Simulation summary

compound	symmetry	system	method	result
(010)-oriented BaF3 surface	Pmmn	outermost layer F, subsurface BaF	r²SCAN	outward relaxation of surface F atoms relative to the slab center -0.02 angstrom
(10-12)-oriented MgBe2N2 surface	P-3m1	outermost layer N, subsurface Be	r²SCAN	outward relaxation of surface N atoms relative to the slab center -0.10 angstrom
(121)-oriented Lu3Cu4Si4 surface	Immm	outermost layer Cu, subsurface Si	r²SCAN	outward relaxation of surface Cu atoms relative to the slab center -0.23 angstrom
(100)-oriented NbSiP surface	P4/nmm	outermost layer a half layer of NbSiP, subsurface NbSiP	r²SCAN	outward relaxation of surface Si atoms relative to the slab center 0.04 angstrom; outward relaxation of surface Nb atoms relative to the slab center -0.20 angstrom; outward relaxation of surface P atoms relative to the slab center -0.25 angstrom
(0001)-oriented PbNb3S6 surface	P6_3/mcm	outermost layer a half layer of Pb, subsurface 3 S	r²SCAN	outward relaxation of surface Pb atoms relative to the slab center -0.42 angstrom
(0001)-oriented YbCd2Sb2 surface	P-3m1	outermost layer Cd, subsurface Sb	r2SCAN+rVV10	outward relaxation of surface Cd atoms relative to the slab center -0.32 angstrom
TiNiCuIn	F-43m	(110) surface, ending in TiNiCuIn over TiNiCuIn	r²SCAN	outward relaxation of surface Ti atoms relative to the slab center -0.06 angstrom; outward relaxation of surface Ni atoms relative to the slab center -0.20 angstrom; outward relaxation of surface Cu atoms relative to the slab center -0.04 angstrom; outward relaxation of surface In atoms relative to the slab center 0.17 angstrom
(101)-oriented In2TeS4 surface	I4/m	outermost layer S, subsurface In, S and Te	r2SCAN+rVV10	outward relaxation of surface S atoms relative to the slab center 0.22 angstrom
(001)-oriented AgCu2MnSe4 surface	I-42m	outermost layer a half layer of Cu, subsurface 2 Se	r²SCAN	outward relaxation of surface Cu atoms relative to the slab center -2.69 angstrom
(10-1)-oriented Na2Pr4O2Cl9 surface	P2_1/m	outermost layer 2 Cl, subsurface Cl	r²SCAN	outward relaxation of surface Cl atoms relative to the slab center 0.13 angstrom
Fe3Al2Si3	P-1	(010) surface, ending in Si over Al	r²SCAN	outward relaxation of surface Si atoms relative to the slab center -0.16 angstrom
(001)-oriented Zr2Te surface	C2/m	outermost layer Zr, subsurface Te	r2SCAN+rVV10	outward relaxation of surface Zr atoms relative to the slab center -0.29 angstrom
(111)-oriented MgTiZn2 surface	P4/mmm	outermost layer MgTiZn2, subsurface MgTiZn2	r²SCAN	outward relaxation of surface Ti atoms relative to the slab center -0.20 angstrom; outward relaxation of surface Zn atoms relative to the slab center -0.01 angstrom; outward relaxation of surface Mg atoms relative to the slab center 0.31 angstrom
(100)-oriented CrO3 surface	Ama2	outermost layer a half layer of CrO2, subsurface O	r2SCAN+rVV10	outward relaxation of surface Cr atoms relative to the slab center -0.84 angstrom
(0001)-oriented DyRh3B2 surface	P6/mmm	outermost layer a half layer of DyB2, subsurface 3 Rh	r²SCAN	outward relaxation of surface Dy atoms relative to the slab center -0.06 angstrom; outward relaxation of surface B atoms relative to the slab center -0.36 angstrom
(010)-oriented SmMoO4F surface	P2_1/c	outermost layer O, subsurface O	r²SCAN	outward relaxation of surface O atoms relative to the slab center -0.09 angstrom